Calculated properties

| formula | space group | case | method | remark | result |
|---|---|---|---|---|---|
| K2PmInCl6 | R3 | - | r2SCAN+rVV10 | 4f levels left out | ΔE_hull 87 meV/atom; density 2.77 g cm⁻³ |
| Sc2InS | R-3m | - | r2SCAN+rVV10 | - | net magnetic moment μ 0.00 Bohr magnetons per atom |
| BaFe₂O₆Te | Cmc2₁, No. 36 | - | r2SCAN | - | E_f -1.82 eV atom⁻¹ |
| Hf₄Si₄TaW₃ | I4̄2m, No. 121 | - | r2SCAN | - | density of states within about 0.4 eV of the Fermi energy 0.447 states/eV per atom |
| AlCa₂Pt₂Zn | Ibam, No. 72 | - | r2SCAN | - | calcium 3d density of states at the Fermi energy per eV per calcium atom 0.32; platinum 5d density of states at the Fermi energy per eV per platinum atom 0.19; zinc 3d density of states at the Fermi energy per eV per zinc atom 0.008; aluminum 3p density of states at the Fermi energy per eV per aluminum atom 0.62 |
| BaCl₅Mn | Cc, No. 9 | - | r2SCAN+U+rVV10 | - | average spin moment per Mn atom including induced moments 4 μB |
| NpCo2Si2 | I4/mmm | - | HSE06 | not the ground state | density of states within about 0.2 eV of the Fermi energy 0.317 states/eV per atom; DOS spin polarization near EF 35.69 %; maximum local spin moment 3.154 μB |
| N₂Sc₄Se₃ | C2/m, No. 12 | - | r2SCAN | - | mean atomic volume 19.1 Å³ per atom |
| melt-quenched amorphous Zr₆₆Ta₃₄ (at.%) | - | - | r2SCAN | a learned potential made the glass; some cells are partly ordered | density 9.35 g cm⁻³ |
| SrCuIn5 | P4/mmm | - | r2SCAN | - | ⟨q_Bader⟩(Sr) 1.24 e; ⟨q_Bader⟩(Cu) -0.39 e; ⟨q_Bader⟩(In) -0.17 e |
| ordered Cu₂Se₂.₅S₀.₅ | Pmmn, No. 59 | - | r2SCAN | - | density of states at the Fermi level 0.64 per eV per atom |
| CsGaSe₃ | P2₁/c, No. 14 | hydrogen interstitial (Hᵢ) | DD-RSH-CAM | further charges may be stable | (+1/−1) level relative to the valence band maximum 1.48 eV; (+1/−1) level's depth below the conduction band minimum 2.07 eV |
| LaY2NpO8 | P2/m | - | r2SCAN | - | shortest Np–O bond length 2.07 Å; shortest Y–O bond length 2.24 Å; shortest La–O bond length 2.37 Å |
| GaTi₅ | P6̄2m, No. 189 | - | r2SCAN | - | Drude plasma energy ħΩ_p 2.63 eV; vF,rms 2.37 ×10⁵ m/s; figure of merit ρ0λ 17.4 ×10⁻¹⁶ Ω m²; minimum unscreened plasma frequency 2.48 eV; largest intraband plasma frequency 2.92 eV; ρλ along the most favorable axis 15.0 ×10⁻¹⁶ Ω m² |
| Co₄Fe | R3̄m, No. 166 | - | r2SCAN | - | unscreened Drude plasma energy 7.49 eV; lowest bulk plasmon energy 15.51 eV; plasmonic figure of merit −ε′/ε″ at 633 nm 0.15; absorptance averaged over the solar spectrum in the opaque limit 31 %; luminous transmittance of a 10 nm thick film 28 %; hyperbolic window width 0.00 eV |
| Al₃Ni₄Ta | R3̄m, No. 166 | - | r2SCAN | - | E_f -0.54 eV atom⁻¹ |